{"formula": "rhombohedral YNi2Cu", "sg": "R-3m", "xc": "r²SCAN", "ratio of bulk to shear moduli (K/G)": 2.66, "speed of sound (longitudinal) [km s⁻¹]": 5.12, "transverse sound velocity [km s⁻¹]": 2.56, "average sound speed v_avg [km s⁻¹]": 2.87, "TD [K]": 351, "κL,min [W/m-K]": 0.96}